Calculated properties

BiClF2 (Cmcm, #63) by r2SCAN+rVV10 -> shear modulus 29 GPa, Young's modulus 78 GPa
BiMg2AlO6 (R3, #146) by DFT-r2SCAN -> shear modulus 98.9 GPa, Young's modulus 249 GPa, Poisson ratio 0.26, density 5.97 g/cm³, hydrostatic bulk modulus 172 GPa, universal anisotropy index 0.13